| compound | space group | method | result |
|---|---|---|---|
| CuInGa3 | P21/m, no. 11 | r2SCAN | volume of the conventional unit cell 177.8 Å³; number of atoms in the cell 10 |
| TiNbWBi | P4/nmm, no. 129 | r2SCAN | volume of the conventional unit cell (8 atoms) 163.8 Å³ |
| ordered K0.4Na0.6Br | C2/m, no. 12 | r2SCAN | volume of the conventional unit cell 613.1 Å³; number of atoms in the cell 20 |
| WMoTe4 | Cmm2 | rVV10 | volume of the conventional unit cell 325.3 Å³; number of formula units Z 2; volume per atom 27.11 Å³ |
| RaAl2O4 | I-4, no. 82 | HSE06 | volume of the conventional unit cell (14 atoms) 232.8 Å³ |
| YZnAsO | R-3m, no. 166 | r2SCAN | volume of the conventional unit cell (hexagonal axes, Z = 6) 417.4 Å³ |
| Yb2FeAl3 | R-3m, no. 166 | r2SCAN | volume of the conventional unit cell (hexagonal axes) 342.5 Å³; number of formula units Z 3 |
| Mg3SeTe2 | P3m1, no. 156 | PBE+D3(BJ) | volume of the conventional unit cell (6 atoms) 182.5 Å³; volume per atom 30.42 Å³ |
| Ga2Al3B3P8 | P-6m2, no. 187 | r2SCAN+D3(BJ) | volume of the conventional unit cell 271.0 Å³; number of formula units Z 1 |
| K11In6Bi9 | P-1, no. 2 | r2SCAN+rVV10 | volume of the conventional unit cell 1877 Å³; number of atoms in the cell 52 |
| La3GaP4 | R-3m, no. 166 | r2SCAN+rVV10 | volume of the conventional unit cell (hexagonal axes, 24 atoms) 589.2 Å³; volume per atom 24.55 Å³ |
| Sr2MnF6 | Cmce | PBEsol | volume of the conventional unit cell 540.4 Å³; number of atoms in the cell 36 |